InPF6(11-20) surface in R-3
functional: r2SCAN meta-GGA
γ_surf: 0.1 J/m²

AcHf2N3 in Immm, (105) surface
functional: r2SCAN meta-GGA
γ_surf: 1.4 J/m²

IrGe2(110) surface in Fm-3m, film thickness 12.5 Å
functional: r2SCAN meta-GGA
γ_surf: 1.1 J/m²

Ni2AgCuIn2(11-20) surface in P3m1, film thickness 8.7 Å
functional: TM
remark: doubtful: it includes the strain energy of another functional's geometry
γ_surf: 1.4 J/m²

Rb4GaI5(100) surface in I4, film thickness 11.2 Å
functional: SG4
remark: doubtful: it includes the strain energy of another functional's geometry
γ_surf: 0.1 J/m²

GdRuO4(112) surface in Pca21
functional: r2SCAN meta-GGA
remark: may be polar
γ_surf: 1.2 J/m²

Cs2WBr6(111) surface in Fm-3m, film thickness 6.1 Å
functional: PET-OMAD-S (machine-learned potential)
γ_surf: 0.1 J/m²

Ti2TcFe(101) surface in P4/mmm
functional: r2SCAN meta-GGA
γ_surf: 2.8 J/m²

WSi(011) surface in Pnma
functional: r2SCAN meta-GGA
γ_surf: 2.3 J/m²

Pd3Au3Ga2(10-10) surface in P-62m, film thickness 6.1 Å
functional: PET-MAD-S 1.6 (machine-learned potential)
γ_surf: 1.2 J/m²

SrRh2Al10(001) surface in Cmcm
functional: r2SCAN meta-GGA
γ_surf: 1.1 J/m²

Cs3MnCl5(101) surface in I4/mcm
functional: r2SCAN+U
γ_surf: 0.2 J/m²

ScNi2Pd4(010) surface in P21/m
functional: r2SCAN meta-GGA
γ_surf: 1.8 J/m²

Hf5CN4(100) surface in C2/m, film thickness 9.2 Å
functional: r2SCAN meta-GGA
γ_surf: 2.6 J/m²

Li2SnF6(001) surface in P42/mnm, film thickness 13.8 Å
functional: HSE06 hybrid DFT
γ_surf: 0.2 J/m²

Li4Sr3Si2N6(001) surface in C2/m, outermost layer half a layer of Sr, subsurface 2 Li
functional: r2SCAN meta-GGA
γ_surf: 1.1 J/m²

Hf2NiAl3(02-21) surface in R-3m
functional: r2SCAN meta-GGA
γ_surf: 2.0 J/m²

TiMo3(010) surface in P21/m, film thickness 4.4 Å
functional: vdW-DF2
remark: doubtful: it includes the strain energy of another functional's geometry
γ_surf: 2.2 J/m²

GaVF5 in C2/c, (10-2) surface
functional: r2SCAN+U
γ_surf: 0.6 J/m²

PrNiHg(10-10) surface in P-62m, spin-paired calculation
functional: r2SCAN meta-GGA
γ_surf: 1.1 J/m²

Cs2HgCdF6(211) surface in Fm-3m
functional: r2SCAN meta-GGA
γ_surf: 0.5 J/m²

Cs2AgNbS4(011) surface in Fddd
functional: r2SCAN+rVV10
γ_surf: 0.2 J/m²

PrPdSb(10-12) surface in P63/mmc
functional: r2SCAN meta-GGA
γ_surf: 0.9 J/m²

BeGeP2 in I-42d, (101) surface
functional: r2SCAN+rVV10
γ_surf: 1.3 J/m²